NaAmO2 (I41/amd, tetragonal) / r2SCAN / net moment 6.0 μB/formula unit